First-principles data

When Pt3In in I4/mmm is calculated with r²SCAN, the D(E_F) is 0.67 per eV per atom.
When SrPt2Al in Pnma is calculated with r²SCAN, the volume per atom is 21.2 Å³ per atom.
When a t-ZrO2 (001)/B1 LiF (100) heterostructure is calculated with r2SCAN+rVV10 with HSE06 band edges, the valence band offset of ZrO2 with respect to LiF is 1.56 eV and the conduction band offset of ZrO2 with respect to LiF is -4.59 eV.
When Mg2HfO4 in C2/m is calculated with r²SCAN, the C44 is 76.4 GPa, the C55 is 88.1 GPa, the C66 is 53.2 GPa, the C15 is 11.4 GPa, the C25 is 1.5 GPa and the C35 is 18.3 GPa.
When Nb2Se in P4/nmm is calculated with HSE06+D3(BJ), the calculated electronic band gap is 0.00 eV.
When distrontium stannate (Sr2SnO4) in Fddd is calculated with DD-r2SCANH, the threshold energy for strong absorption (10 per micrometer) is 5.998 eV, the optical reflectance for 589 nm light is 6.980 %, the refractive index n (λ = 589 nm) is 1.718, the extinction coefficient κ (λ = 589 nm) is 0.000, the refractive index n (λ = 193 nm) is 2.047 and the extinction coefficient κ (λ = 193 nm) is 0.242.
We ran r²SCAN on NaYb(BH4)4 in C2/c and found that its C46 is 0.2 GPa.
We ran r2SCAN+rVV10 with HSE06 band edges on an In vacancy in Na3Tm2InSe6 in C2/m (remark: further charges may be stable) and found that its number of singly occupied orbitals in the +3 charge state is 0.00, its number of singly occupied orbitals in the +2 charge state is 1, its number of singly occupied orbitals in the +1 charge state is 0.00, its number of singly occupied orbitals in the -2 charge state is 1 and its number of singly occupied orbitals in the -3 charge state is 0.00.
When holes in CdAlSbS in R3m is calculated with HSE06 with spin–orbit coupling, the peak τ-scaled power factor σS²/τ at 900 K under the constraint abs(S) ≥ 100 μV K⁻¹ is 18 ×10¹⁰ W/(m K² s).
When positive charge carriers (holes) in Cd2ZnTe2Se in Cmc2_1 is calculated with r2SCAN with spin–orbit coupling, the thermoelectric power (TEP) at 900 K with doping of 1e+18 per cubic centimetre is 628 μV/K, the thermoelectric power (TEP) at 900 K with doping of 1e+19 per cubic centimetre is 433 μV/K, the thermoelectric power (TEP) at 900 K with doping of 1e+20 per cubic centimetre is 246 μV/K and the thermoelectric power (TEP) at 900 K with doping of 1e+21 per cubic centimetre is 89 μV/K.
We ran HSE on SrGa2B2O7 in Cmcm and found that its high-frequency dielectric constant is 2.90, its optical index n is 1.70, its birefringence δ is 0.071, its sub-gap reflectivity R is 0.068 and its electronic part of the polarisability (α_el) is 13.0 Å³ per formula unit.
We ran r2SCAN+rVV10 shifted to the HSE06 gap on C12H10Cl2N2 in P21/c and found that its n_∞ is 1.85, its high-frequency dielectric constant is 3.41, its refractive index n (λ = 589 nm) is 1.91, its long-wavelength refractive-index anisotropy is 0.293, its Δn(589 nm) is 0.353 and its Abbe number is 18.
We ran r²SCAN on Sr4RhNbO8 in Cmmm and found that its band gap pressure coefficient is 25.6 meV/GPa, its calculated band-gap deformation potential dE_g/d ln V is -3.60 eV, its calculated hydrostatic deformation potential of the lowest direct gap (dE/d ln V) is -5.08 eV and its bulk modulus is 141 GPa.
When GaSb4F13 in I-4 is calculated with r2SCAN shifted to the HSE06 gap, the n_∞ is 1.71, the high-frequency dielectric constant is 2.92, the refractive index n (λ = 589 nm) is 1.74, the long-wavelength refractive-index anisotropy is 0.034, the Δn(589 nm) is 0.037 and the Abbe number is 33.
When KMgNiIO6 in P312 is calculated with r²SCAN, the formation energy from the elements is -1.37 eV atom⁻¹.
When Ba3Sb2O7 in I4/mmm is calculated with HSE, the calculated electronic band gap is 0.00 eV.